First-principles data

HSE12s+SOC gives C6H8Cl2N2Pd (P2/c) an average electron effective mass of 1.64 m₀.
BLYP predicts that CdTe (P42/mnm) (applied [001]–[110] shear of +1.12%) has an average electron effective mass of 0.07 m₀. When unstrained CdTe (F-43m) is measured, the electron mass is 0.1 m_e (298 K).
r2SCAN gives orthorhombic BaTiO3 an average electron effective mass of 1.00 m₀. In experiments on BaTiO3 (P4mm), the electron mass is 6.5 m_e.
r2SCAN predicts that NaCa2TcH6 (Fm-3m) has an average electron effective mass of 1.00 m₀.
HSE06 predicts that Cd2Hg2STe3 (P3m1) (remark: doubtful: the gap is so narrow that the bands may be inverted) has an average electron effective mass of 0.04 m₀.
r2SCAN+rVV10 gives ordered BaTe0.5S0.5 (R3m) an average electron effective mass of 0.56 m₀.
r2SCAN gives YSc2Ga2N5 (R3m) an average electron effective mass of 0.45 m₀.
LDA predicts that MgGeS2 (R-3m) (remark: doubtful) has an average electron effective mass of 0.29 m₀.
r2SCAN predicts that Ge5SSe3Te (R3m) has an average electron effective mass of 0.25 m₀.
r2SCAN+rVV10 predicts that CsPb2PdBr8 (P-1) has an average electron effective mass of 5.00 m₀.
r2SCAN predicts that SrB2O4 (Cccm) has an average electron effective mass of 0.96 m₀.
r2SCAN+rVV10 predicts that CaLaO2I (P21/m) has an average electron effective mass of 1.10 m₀.
r2SCAN+D3(BJ) gives C6H6B2F2O4 (P-1) an average electron effective mass of 1.17 m₀.
PBEsol predicts that Cu4ZrTe4 (I-42m) has an average electron effective mass of 0.61 m₀.
r2SCAN+rVV10 gives RbLiTiCl6 (P312) an average electron effective mass of 11.00 m₀.
r2SCAN+rVV10 gives Ca2SiSe4 (P21/m) an average electron effective mass of 0.60 m₀.
r2SCAN gives RbKZrF6 (P-31c) an average electron effective mass of 1.90 m₀.
r2SCAN gives TlPbF3 (R3c) an average electron effective mass of 1.00 m₀.
PBEsol predicts that ordered In0.25Al0.75P (Amm2) (lattice parameters set to GaAl3P4 values) has an average electron effective mass of 0.32 m₀.
r2SCAN predicts that Na2SrIrO4 (I-4m2) has an average electron effective mass of 23.00 m₀.
r2SCAN gives YAgO2 (P63/mmc) an average electron effective mass of 0.65 m₀.
r2SCAN+D3(BJ)-ATM predicts that C14H16Cl2N2O6 (P-1) (pressure: 2 GPa) (remark: doubtful) has an average electron effective mass of 6.52 m₀.
mBJ gives Ba2PbSrO4 (Cmmm) (remark: doubtful) an average electron effective mass of 1.09 m₀.
r2SCAN predicts that Cs3Pu(PO4)2 (C2/m) has an average electron effective mass of 21.00 m₀.